First-principles data

We ran DFT (r2SCAN) on Sr₂Mg₃InSn₄ (space group P-4m2, no. 115) and found that its Sn 5p PDOS per atom integrated over occupied states is 3.7 and its barycentre of the filled part of the Sn 5p band referenced to the Fermi energy is -2.46 eV.